Computed values

Calculations on NdSb (P4/mmm) with r²SCAN+rVV10 yield a L* value of 75, a CIELAB red-green coordinate a* of 0.00, a b* of -2 and a metric chroma C*$_{ab}$ of 2.

With r²SCAN, we obtain for Ni$_2$IrPt$_3$ (Cmmm) a plasma frequency ω$_p$ of 4.85 eV, a root mean square (RMS) electron velocity on the Fermi surface of 3.38 ×10⁵ m/s, a ρλ of 7.93 ×10⁻¹⁶ Ω m², a minimum plasma frequency of 4.73 eV, a max. plasma freq. of 4.96 eV and an electrical resistivity times electron mean free path (ρ·λ) for transport along the best axis of 7.83 ×10⁻¹⁶ Ω m².

Calculations on Aurivillius-phase Ca$_2$Bi$_4$Ti$_5$O$_{18}$ with r²SCAN yield an energy above the convex hull of 3 meV atom⁻¹, an atomisation energy per atom of 5.72 eV per atom, a D$_{calc}$ of 6.68 g/cm3 and a formation enthalpy with spin-orbit coupling of -2.622 eV per atom.

With r²SCAN+rVV10, we obtain for TlBiP$_2$Se$_6$ (P2$_1$/c) an effective electron mass in the c direction of 0.39 m₀, an electron effective mass along b of 1.0 m₀ and a m$_e$* (⊥ bc) of 5.7 m₀.

With r²SCAN+rVV10, we obtain for La2ZnP (Cmcm) a bulk modulus K of 60 GPa.

Calculations on electrons in SrBiO$_3$ (C2/m) with HSE06 + spin-orbit coupling yield a Seebeck coefficient at 600 K and a carrier concentration of 1e+18 cm⁻³ of -466 uV/K, a Seebeck coefficient at 600 K and a carrier concentration of 1e+19 cm⁻³ of -275 uV/K and a Seebeck coefficient at 600 K and a carrier concentration of 1e+20 cm⁻³ of -127 uV/K.

Calculations on amorphous Ga2O3 on monolayer MoSe2 with r²SCAN with hybrid band edges (remark: a learned potential made the glass; this method failed its lab check) yield an electron barrier from MoSe$_2$ into Ga$_2$O$_3$ of -0.38 eV and a hole barrier from MoSe$_2$ into Ga$_2$O$_3$ of 3.267 eV.

With WC, we obtain for ZrSiS (P4/nmm) (-3% biaxial strain parallel to (110)) an energy difference ΔE with respect to the unstrained lattice of 34.93 meV atom⁻¹ and a direction-averaged in-plane stress σ$_{ip}$ (positive for tension) of -11.91 GPa.

With SCAN0, we obtain for NiAg2Mn2O6 (R3) (at 6 GPa) a calculated VBM–CBM gap of 4.13 eV.

Calculations on CoRu7 (P-6m2) with r²SCAN yield a per-axis rms displacement of Co atoms from equilibrium at 298 K of 0.060 Å and a per-axis rms displacement of Ru atoms from equilibrium at 298 K of 0.051 Å.

With r²SCAN, we obtain for La$_6$ZnSi$_2$ (P$\bar{6}$2m) a bulk modulus K of 49 GPa.

With HSE06, we obtain for the F$_\text{O}$ defect in ZnSc$_2$O$_4$ spinel a (0/+) thermodynamic transition level above the valence band edge of 4.85 eV and a (0/+) thermodynamic transition level below the conduction band edge of 0.03 eV.

With HSE06, we obtain for the Br$_\text{i}$ defect in a-Al$_{40}$O$_{60}$ (at.%) (site-to-site average) (remark: this method failed its lab check; a learned potential made the glass) a Hubbard correlation energy U_eff of the center with charge 0 of -0.71 eV.

Calculations on SrNi$_2$Ir$_3$ (P6/mmm) with r²SCAN yield a magnetization M of 0.00 μB/atom.

With r²SCAN, we obtain for Au3P11 (Cm) a powder d$_{eff}$ of 44.7 pm/V, a d$_{max}$ for E(2ω) ∥ E(ω) of 62.1 pm/V and a Miller δ of 0.021 pm/V.

Calculations on NiCoO$_2$ (R$\bar{3}$m) with r²SCAN (remark: doubtful: a missing or small moment may come from starting with too little spin, or none; without LO-TO splitting) yield a highest optical phonon frequency at Γ of 754 cm-1.

Calculations on Pr$_3$WO$_6$(BO$_3$) (P6$_3$) with r²SCAN yield an electron Fröhlich parameter α$_e$ of 4.75, a polaronic binding energy of a conduction electron of 328 meV, an electron polaron effective mass of 13 m₀ and a mean longitudinal optical phonon energy of 64 meV.

With r²SCAN, we obtain for KNa$_2$Au$_3$SbP (R3m) (+1.6% biaxial strain in (0001), no Poisson relaxation) a ⟨d$_{NN}$⟩ of 2.762 Å, a shortest bond length from Sb to its first coordination sphere of 2.710 Å and a maximum first-shell Sb–neighbour separation r$_{max}$ of 2.710 Å.

Calculations on LiHfPtAl (F-43m) (on the lattice of LiHfPtIn) with GW (G0W0 from HSE06) yield a calculated VBM–CBM gap of 1.65 eV.

With r²SCAN, we obtain for AgMg2GaS4 (I-42m) (at 300 K) a median mean free path Λ of thermal energy carriers of 49 nm, a median speed of heat-carrying phonons of 2.2 km/s and a median relaxation time τ of the heat carriers of 23 ps.

Calculations on BaSiAs$_2$ (I$\bar{4}$2d) with r²SCAN+rVV10 yield a VBM-referenced center of mass of the occupied As 4p partial DOS of -2.76 eV.

Calculations on Y$_3$Mg$_3$Ir$_2$Zn (P$\bar{6}$2m) with r²SCAN yield a mean Bader charge on yttrium atoms of 1.60 e, a mean Bader charge on magnesium atoms of 1.39 e, a mean Bader charge on iridium atoms of -3.04 e and a mean Bader charge on zinc atoms of -2.88 e.

Calculations on K$_2$Li$_2$CeS$_4$ (C2/m) with r²SCAN yield an energy above the convex hull of 7 meV atom⁻¹, an atomisation energy per atom of 4.02 eV per atom and a D$_{calc}$ of 2.82 g/cm3.

Calculations on AgCdHgGaTe$_4$ (I$\bar{4}$) with mTASK yield a direction-averaged hole mass m$_h$ (harmonic mean) of 0.214 m₀.